Formula & Space group & Method & ρλ along the worst axis [×10⁻¹⁶ Ω m²] \\
\hline
Mg3 Pd12 Y1 & P4/mmm & r²SCAN & 18.1 \\
BaIn2Ge2 & I4/mmm & r²SCAN & 78.3 \\